Calculated properties

| Crystal | Space group | Theory | Result |
|---|---|---|---|
| trigonal Hg3S2Te | P3m1 | vdW-DF | unit cell volume 194.0 Å³; number of atoms in the cell 6; volume per atom 32.34 Å³ |
| tetragonal AlLi3P2 | I-42d | LAK | cell volume (24 atoms) 387.8 Å³ |